With PBEsol+DMFT at 600 K with a fixed double counting, we obtain for Ta8Mn7In5 [Pmmm] a magnetic ions' share of the states at the poorer edge of the gap by DMFT, taken as 0 if there is no gap or a wide band sets it of 0.00 %.
With r2SCAN+DMFT at 600 K with a fixed double counting, we obtain for Ba4Ir2O9 [P321] (double counting: fixed, kelvin: 600) a magnetic ions' share of the states at the poorer edge of the gap by DMFT, taken as 0 if there is no gap or a wide band sets it of 0.00 %.
Calculations on HfVO4 [C2/m] with PBEsol+DMFT at 600 K yield a magnetic ions' share of the states at the poorer edge of the gap by DMFT, taken as 0 if there is no gap or a wide band sets it of 80 %.
Calculations on Hf2Nb2C3 [C2/m] with r2SCAN+DMFT at 600 K with a fixed double counting yield a magnetic ions' share of the states at the poorer edge of the gap by DMFT, taken as 0 if there is no gap or a wide band sets it of 0.00 %.
With PBEsol+DMFT at 600 K with a fixed double counting, we obtain for Fe2Co3 [I4/mmm] a magnetic ions' share of the states at the poorer edge of the gap by DMFT, taken as 0 if there is no gap or a wide band sets it of 0.00 %.
With PBEsol+DMFT at 600 K with a fixed double counting, we obtain for Y4Ni3Pb4 [R3] (double counting: fixed, kelvin: 600) a magnetic ions' share of the states at the poorer edge of the gap by DMFT, taken as 0 if there is no gap or a wide band sets it of 0.00 %.
Calculations on La3Ni2Cu3 [Cmcm] with r2SCAN+DMFT at 600 K with a fixed double counting yield a magnetic ions' share of the states at the poorer edge of the gap by DMFT, taken as 0 if there is no gap or a wide band sets it of 0.00 %.
Calculations on NaMn2O4 [Pnma] (double counting: following, bands: pbesol, kelvin: 600) with PBEsol+DMFT at 600 K yield a magnetic ions' share of the states at the poorer edge of the gap by DMFT, taken as 0 if there is no gap or a wide band sets it of 25 %.
With PBEsol+DMFT at 600 K with a fixed double counting, we obtain for TiAl2 [I41/amd] a magnetic ions' share of the states at the poorer edge of the gap by DMFT, taken as 0 if there is no gap or a wide band sets it of 0.00 %.
Calculations on Ce3Ni6Ga5 [Immm] with r2SCAN+DMFT at 600 K with a fixed double counting and no 4f levels on trivalent Ce yield a magnetic ions' share of the states at the poorer edge of the gap by DMFT, taken as 0 if there is no gap or a wide band sets it of 0.00 %.
With r2SCAN+DMFT at 600 K with a fixed double counting, we obtain for Mn2Co3Si [Cmmm] a magnetic ions' share of the states at the poorer edge of the gap by DMFT, taken as 0 if there is no gap or a wide band sets it of 0.00 % and a mean lasting moment of the Mn atoms by DMFT of 3.28 μB.
With r2SCAN+DMFT at 600 K, we obtain for Ni3MoO6 [R3] (double counting: following, bands: r2scan, kelvin: 600) a magnetic ions' share of the states at the poorer edge of the gap by DMFT, taken as 0 if there is no gap or a wide band sets it of 5 %.